Formula	Space group	System	Method	Remark	Result
BaSr3Mn4O12	P-6m2	-	r²SCAN+U	-	E_hull 15 meV per atom; ρ 5.64 g cm⁻³
KCa3(CO3)4	No. 155	-	r2SCAN meta-GGA	-	computed VBM-to-CBM gap of the insulating spin channel 5.86 eV
tantalum nickel sulfide Ta2Ni3S8	No. 55	electrons in the conduction band	HSE06 + SOC	-	peak τ-scaled power factor σS²/τ at room temperature 12 ×10¹⁰ W/(m K² s); peak τ-scaled power factor σS²/τ at 600 K 25 ×10¹⁰ W/(m K² s); peak τ-scaled power factor σS²/τ at 900 K 37 ×10¹⁰ W/(m K² s)
calcium tantalum oxide Ca2Ta2O7	No. 12	electrons in the conduction band	HSE06 + SOC	-	peak τ-scaled power factor σS²/τ at room temperature 13 ×10¹⁰ W/(m K² s); peak τ-scaled power factor σS²/τ at 600 K 11 ×10¹⁰ W/(m K² s); peak τ-scaled power factor σS²/τ at 900 K 9.6 ×10¹⁰ W/(m K² s)
InSe (0001) [P63/mmc] grown on rhombohedral MoS2 (0001)	-	-	r²SCAN+rVV10	-	ideal work of separation 0.244 J m-2; shortest distance across the interface 3.38 angstrom; interface dipole Δ 0.0283 eV
zircon-type HfSiO4	-	tungsten-for-silicon substitution	HSE06 hybrid DFT	-	ZPL energy for electron capture by the +2 charge state 3.99 eV; lattice relaxation energy for electron capture by the +2 charge state 1.37 eV; mean phonon energy ħω for electron capture at q = +2 92 meV; lower bound on the Huang–Rhys factor S for electron capture in charge state +2 14.9; classical CC-diagram barrier to nonradiative electron trapping by a defect of charge +2 1.26 eV; peak emission energy E_em for electron capture at charge +2 (if radiative) 2.62 eV
ordered InSb0.75As0.25	No. 215	for T = 600 K	r²SCAN+rVV10	-	third- to second-order force ratio F_3/F_2 in percent at classical thermal displacements 26; percent of heat-carrying phonon scattering due to four-phonon processes 33; percentage of lattice thermal conductivity from wave-like tunnelling 3
ordered Hg0.5Cd0.5Po	No. 62	-	HSE06+D3	-	E_f -0.15 eV atom⁻¹
SrGaAl3O7	C2/c	random alloy	HSE06 hybrid DFT	-	computed electronic band gap 5.19 eV
intermetallic ScCu3Al2	No. 194	-	r2SCAN meta-GGA	-	interband ε_2 at 0.5 eV 17; interband ε_2 at 0.75 eV 46; interband ε_2 at 1 eV 42; interband ε_2 at 1.25 eV 35; interband ε_2 at 1.5 eV 33; interband ε_2 at 2 eV 21
Al2SeO6	No. 58	for T = 600 K	r2SCAN meta-GGA	-	lattice thermal conductivity along the a axis 9.5 W/(m K); lattice thermal conductivity along the b axis 13 W/(m K); lattice thermal conductivity along [001] 12 W/(m K)
barium iron sulfide Ba6Fe8S15	No. 87	-	r2SCAN meta-GGA	-	average self-force constant of Ba 57 N/m; average self-force constant of Fe 144 N/m; average self-force constant of S 108 N/m
silver iridium bromide AgIrBr4	No. 12	-	r²SCAN+rVV10	-	hole eff. mass (b direction) 0.55 m₀; hole effective mass at 2° from the c* axis 0.99 m₀; valence-band hole effective mass at an angle of 2° to a 3.5 m₀
MgZn3S4	I-42m	-	r2SCAN meta-GGA	signs depend on the cell's orientation	piezoelectric matrix element d14 (strain-charge form) -4.3 pC/N; piezoelectric matrix element d36 (strain-charge form) -4.2 pC/N
Y2MgSe4 spinel	-	iron-for-magnesium substitution, under the most favorable growth conditions for the defect	r²SCAN+rVV10 with HSE06 band edges	-	defect formation energy ΔH_D,q (q = +1, E_F = E_V) -0.36 eV; defect formation energy ΔH_D,q (q = 0, E_F = E_V) 0.56 eV; defect formation energy ΔH_D,q (q = -1, E_F = E_V) 2.90 eV
lanthanum tungsten silicide La2W3Si4	No. 14	-	r2SCAN meta-GGA	-	rigidity modulus 82.6 GPa; Young's modulus E 209 GPa; Poisson ratio (ν) 0.26; ρ 9.61 g cm⁻³; modulus of hydrostatic compression 146 GPa; universal anisotropy index (5G_V/G_R + K_V/K_R − 6) 0.16